{"formula": "Bi2OSF2(110) surface", "sg": "Pmc21, orthorhombic", "case": "3.4-Å-thick slab", "xc": "DFT (PBEsol)", "surface ionization potential (IP) [eV]": 6.11}
{"formula": "HfSSe", "case": "sheet", "xc": "PBE0@PBE", "ionization potential (IP) [eV]": 6.62}
{"formula": "Cd3SeS2(110) surface", "sg": "Cmc21, orthorhombic", "xc": "r²SCAN+rVV10", "surface ionization potential (IP) [eV]": 6.28}
{"formula": "InAl2Sb3", "sg": "Cc", "case": "(010) surface, ending in InAlSb2 over Al2Sb2, from the bulk band edges", "xc": "HSE06 hybrid DFT", "surface ionization potential (IP) [eV]": 5.09}
{"formula": "Mn2CoO6", "sg": "P-31m", "case": "sheet, 1 layer", "xc": "r²SCAN+D3(BJ)", "surface ionization potential (IP) [eV]": 8.47}
{"formula": "Sr4Hf3O10(001) surface", "sg": "I4/mmm, tetragonal", "case": "O termination above Sr, from the bulk band edges", "xc": "HSE06 hybrid DFT", "surface ionization potential (IP) [eV]": 5.41}
{"formula": "GaMoF6(0001) surface", "sg": "R-3, rhombohedral", "case": "a half layer of Ga termination above 3 F, from the bulk band edges", "xc": "r²SCAN+U", "surface ionization potential (IP) [eV]": 7.59}
{"formula": "Cu2InGaSe2Te2(100) surface", "sg": "C2, monoclinic", "case": "5.9-Å-thick slab", "xc": "HSE06 hybrid DFT", "surface ionization potential (IP) [eV]": 5.22}
{"formula": "tellurium dioxide(001) surface", "sg": "C2, monoclinic", "case": "a half layer of O termination above O and Te, from the bulk band edges", "xc": "HSE06 hybrid DFT", "surface ionization potential (IP) [eV]": 6.30}
{"formula": "Ba3Sc2WO9(10-11) surface", "sg": "P-3m1, trigonal", "case": "ScO2 termination above BaO, from the bulk band edges", "xc": "r2SCAN meta-GGA", "surface ionization potential (IP) [eV]": 4.36}
{"formula": "ZrCuSiAs-type LaMnAsO(101) surface", "case": "La termination above MnO, from the bulk band edges", "xc": "r2SCAN meta-GGA", "surface ionization potential (IP) [eV]": 2.70}
{"formula": "cesium selenide", "case": "slab cut parallel to the (010) plane, roughly 10 Å in thickness, outermost Cs sites occupied by Rb", "xc": "r2SCAN meta-GGA", "ionization potential (IP) [eV]": 3.01}
{"formula": "B2 barium selenide(111) surface", "case": "a half layer of Se termination above Ba, from the bulk band edges", "xc": "r²SCAN+rVV10", "surface ionization potential (IP) [eV]": 4.48, "lab value": "BaSe (cubic, Fm-3m): surface ionisation energy 4.7 eV (298 K, photoelectric threshold)"}
{"formula": "BiAuCl6(101) surface", "sg": "P-1, triclinic", "case": "Cl termination above Cl and 4 Cl, from the bulk band edges", "xc": "r²SCAN+rVV10", "surface ionization potential (IP) [eV]": 8.15}
{"formula": "manganese(II) metaphosphate(001) surface", "sg": "C2/c, monoclinic", "case": "2 O termination above O and P, from the bulk band edges", "xc": "r²SCAN+U", "surface ionization potential (IP) [eV]": 7.25}
{"formula": "CoSnF6(10-10) surface", "sg": "R-3, rhombohedral", "case": "6.0-Å-thick slab", "xc": "HSE12", "surface ionization potential (IP) [eV]": 9.53}
{"formula": "K3NbS4(001) surface", "sg": "Pnma, orthorhombic", "case": "S termination above 2 K, from the bulk band edges", "xc": "r²SCAN+rVV10", "surface ionization potential (IP) [eV]": 4.78}
{"formula": "Ca4P2Te(110) surface", "sg": "I-42d, tetragonal", "case": "a half layer of Te termination above Ca, from the bulk band edges", "xc": "r²SCAN+rVV10", "surface ionization potential (IP) [eV]": 4.20}
{"formula": "K2HfH6(10-10) surface", "sg": "P-62m, hexagonal", "case": "5.4-Å-thick slab", "xc": "r2SCAN meta-GGA", "surface ionization potential (IP) [eV]": 3.85}
{"formula": "Ca2MnWO6(001) surface", "sg": "P21/c, monoclinic", "case": "a half layer of Ca termination above O, O, O, MnW, O, O, O, 2 Ca and O, from the bulk band edges", "xc": "HSE06 hybrid DFT", "surface ionization potential (IP) [eV]": 3.83}
{"formula": "defect chalcopyrite manganese thiogallate(100) surface", "case": "a half layer of S termination above a half layer of S and MnGa2, from the bulk band edges", "xc": "r2SCAN meta-GGA", "surface ionization potential (IP) [eV]": 7.04}
{"formula": "LaInPO(01-12) surface", "sg": "R-3m, rhombohedral", "case": "In termination above P, from the bulk band edges", "xc": "r2SCAN meta-GGA", "surface ionization potential (IP) [eV]": 4.23}
{"formula": "Mo2STe3", "sg": "C2/m, monoclinic", "case": "2D form, thickness of 3 layers", "xc": "r²SCAN+rVV10", "remark": "doubtful", "surface ionization potential (IP) [eV]": 5.03}
{"formula": "CsTlZrTe3(100) surface", "sg": "P21/c, monoclinic", "xc": "r2SCAN meta-GGA", "surface ionization potential (IP) [eV]": 4.26}